Simulation summary

[LAK] AgCo₂Ge₄ (No. 166): DOS within ~0.2 eV of E_F = 0.406 states/eV per atom
[LAK] Ti2Co (I4/mmm): DOS within ~0.2 eV of E_F = 0.759 states/eV per atom, avg. Fermi velocity v_F = 3.207 10⁵ m/s, spin polarization around the Fermi energy = 15.11 %, maximum local spin moment = 1.547 μ_B
[LDA] GeNSc₃ (No. 221): DOS within ~0.2 eV of E_F = 0.544 states/eV per atom
[OFR2] hexagonal tungsten carbide: DOS within ~0.2 eV of E_F = 0.144 states/eV per atom